Computed values

crystal; space group; theory; remark; result
MgVSiO4; Pnma; r2SCAN meta-GGA; -; magnetic moment 0.00 μB per formula unit
Au1 F6 Pd2; #12; r2SCAN+rVV10; -; net moment m per formula unit 0.00 μ_B
Li3 Ni2 O6 Os1; #12; r2SCAN+U; -; magnetic moment 0.00 μB/formula unit
Co1 Cu1 Ga3 Ni1; #10; r2SCAN meta-GGA; -; net magnetic moment 0.00 μB per formula unit
Ag1 Sr4; #221; r2SCAN meta-GGA; -; magnetic moment 0.16 μB per formula unit
Na2CaZnAs2; Pmc21; r2SCAN meta-GGA; -; total magnetic moment per formula unit 0.00 μB
Co5 Cu1 Ti6; #71; r2SCAN meta-GGA; -; total magnetic moment per formula unit 3.54 μB
Hg1 K3 O12 Ru4; #146; r2SCAN meta-GGA; -; magnetic moment 0.22 μB/formula unit
Ba2 I1 Sb1; #227; r2SCAN+rVV10; -; magnetic moment per formula unit 0.00 μB
Cu1 F6 Mo1; #148; DFT-LDA; another spin order may be lower; magnetic moment 0.99 μB per formula unit
Cl6 K3 N1; #143; r2SCAN meta-GGA; -; net magnetic moment 0.00 μB per formula unit
In1 Np2 Pt2; #127; DFT-LDA; not the ground state; net magnetic moment 7.22 μB per formula unit
TiTe5; Cmcm; vdW-DF-cx; -; total magnetic moment 0.00 μB/formula unit
Co1 Ru1 Sc1 Ti1; #216; r2SCAN meta-GGA; -; magnetic moment 0.00 μB per formula unit
Ir1 Mg1 Zn2; #225; r2SCAN meta-GGA; -; magnetic moment 0.00 μB per formula unit
Mo8 Sb1 Zn1; #99; r2SCAN meta-GGA; -; total spin moment 0.00 μB/formula unit